Within r2SCAN with HSE06 band edges, ScIr2 on SiGe(110) (remark: this method failed its lab check) is found to have an n-type SBH of 0.72 eV and a p-type SBH of 0.32 eV.

Within r2SCAN+U, a (100) slab of trirutile Cr2WO6 (outermost layer 3 O, subsurface Cr2W) is found to have an outward displacement of the outermost O atoms relative to the slab centre of 0.07 Å.

CoInTiTe3 (space group P21/m) was studied in r2SCAN+rVV10, where its VB1–VB2 splitting in the spin channel of the VBM equals 0.06 eV.

HfRuP (space group Pnma) was studied in DFT-r2SCAN, where its imaginary part of the interband dielectric function at 0.5 eV equals 30, its imaginary part of the interband dielectric function at 0.75 eV equals 18, its imaginary part of the interband dielectric function at 1 eV equals 12, its imaginary part of the interband dielectric function at 1.25 eV equals 19, its imaginary part of the interband dielectric function at 1.5 eV equals 31 and its imaginary part of the interband dielectric function at 2 eV equals 25.

Within DFT-r2SCAN, Ni15AlSi4 (space group P4/mmm) is found to have a distance between the nearest nickel and silicon atoms of 2.42 Å, a minimum Ni–Ni interatomic distance of 2.44 Å and a distance between the nearest nickel and aluminum atoms of 2.46 Å.

LiScPtSi (space group F-43m) was studied in SCAN, where its calculated Eg (direct) equals 1.779 eV.

Within DFT-r2SCAN, Ti2WCu (space group Fm-3m) is found to have an electron-phonon mass enhancement parameter λ of 0.319 and an electronic MFP λe (T = 300 K) of 5.958 nm.

V3Se2 (space group I4/mmm) was studied in r2SCAN+rVV10, where its volume per atom equals 16 Å³ per atom.

Rb3Li2AgF9 (space group P-3m1) was studied in DFT-r2SCAN, where its E_form equals -2.4 eV atom⁻¹.

MgRuRh6 (space group P4/mmm) was studied in DFT-r2SCAN, where its optical reflectivity R at 450 nm equals 74 %, its optical reflectivity R at 550 nm equals 77 %, its optical reflectivity R at 633 nm equals 79 % and its optical reflectivity R at 650 nm equals 79 %.

Within r2SCAN+rVV10, SrCuAsH (space group P4/nmm) is found to have a polarization contrast in reflectance at 1064 nm of 36 points.

BaNd2ZnO5 (space group I4/mcm) was studied in DFT-r2SCAN, where its magnitude of the Zn quadrupole coupling constant equals 18.3 MHz and its highest nuclear quadrupole resonance frequency of zinc equals 5.48 MHz.

Within r2SCAN+SOC, MgAgCu2 (space group I4/mmm) is found to have an E_form of 0.0 eV atom⁻¹.

In4Sn4Bi (space group I4/mmm) was studied in DFT-r2SCAN, where its Drude plasma energy ħΩ_p equals 7.60 eV, its r.m.s. Fermi speed equals 11.6 ×10⁵ m/s, its electrical resistivity times electron MFP equals 10.5 ×10⁻¹⁶ Ω m², its smallest principal plasma frequency equals 7.53 eV, its max. plasma freq. equals 7.63 eV and its resistivity–mean free path product along the best axis equals 10.2 ×10⁻¹⁶ Ω m².

Ba3Bi2InO9 (space group P-3m1) was studied in DFT-r2SCAN, where its imaginary part of the interband dielectric function at 0.5 eV equals 0.00, its imaginary part of the interband dielectric function at 0.75 eV equals 0.00, its imaginary part of the interband dielectric function at 1 eV equals 0.00, its imaginary part of the interband dielectric function at 1.25 eV equals 0.44, its imaginary part of the interband dielectric function at 1.5 eV equals 3.1 and its imaginary part of the interband dielectric function at 2 eV equals 1.1.

Ca5Pt2Ga (space group I4/mcm) was studied in DFT-r2SCAN, where its volume-normalised absorption cross-section of a small spherical particle in water over 400–700 nm equals 30 μm²/μm³ and its volume-normalised absorption cross-section of a small spherical particle in water over 700–1350 nm equals 5.9 μm²/μm³.